Computed values

Lu2Hf5O13 (P1) | r²SCANh | unit cell volume (Z = 1) 232.2 Å³
ZrWCrC (P-6m2) | BEEF-vdW | unit cell volume (Z = 2) 110.7 Å³ | volume per atom 13.84 Å³
monoclinic La2Cd3Ga2 (C2/m) | HSE12 | unit cell volume 347.8 Å³ | number of formula units Z 2
cubic Hf3TaAs (Pm-3m) | MACE-MPA-0 (machine-learned potential) | unit cell volume (5 atoms) 116.3 Å³